{"formula": "TiVO3", "sg": "#161", "xc": "PET-OMat-S+D3(BJ) (machine-learned potential)", "unit cell volume (hexagonal axes) [Å³]": 319.8, "number of atoms in the cell": 30}
{"formula": "Ba5YTe6", "sg": "#12", "xc": "r²SCAN+rVV10", "conventional cell volume [Å³]": 959.5, "number of formula units Z": 2}
{"formula": "AsNO", "sg": "#145", "xc": "r2SCAN meta-GGA", "unit-cell volume (Z = 3) [Å³]": 118.1, "volume per atom [Å³]": 13.12}
{"formula": "BaSrMn2O6", "sg": "#225", "xc": "r²SCAN+U", "conventional cell volume [Å³]": 458.4, "number of atoms in the cell": 40}
{"formula": "MgOs2Si", "sg": "#225", "xc": "DFT (PBEsol)", "unit cell volume (16 atoms) [Å³]": 212.6, "volume per atom [Å³]": 13.29}
{"formula": "B2SbP", "sg": "P-4m2", "xc": "DFT (PBEsol)", "cell volume (Z = 1) [Å³]": 57.95}
{"formula": "ScInCO", "sg": "#166", "xc": "DFT (PBEsol)", "unit cell volume (hexagonal axes) [Å³]": 328.9, "number of atoms in the cell": 24}
{"formula": "Si4Ge3C", "sg": "#215", "xc": "DFT (PBEsol)", "volume of the unit cell [Å³]": 143.4, "number of atoms in the cell": 8}
{"formula": "Na2Zn", "sg": "#140", "xc": "MACE-MPA-0 (machine-learned potential)", "remark": "doubtful: it relaxed to a cell whose proportions differ from the given one's by over 8%", "conventional cell volume (Z = 4) [Å³]": 326.0, "volume per atom [Å³]": 27.17}
{"formula": "InGaSb2", "sg": "#156", "xc": "DFT (PBEsol)", "volume of the unit cell [Å³]": 126.3, "number of formula units Z": 1}
{"formula": "NaCl-type CsI", "xc": "PET-OMat-S (machine-learned potential)", "unit cell volume [Å³]": 485.8, "number of formula units Z": 4, "volume per atom [Å³]": 60.73}
{"formula": "MgCd2HgSe4", "sg": "#38", "xc": "r²SCAN+D3(BJ)", "cell volume [Å³]": 446.2, "number of formula units Z": 2}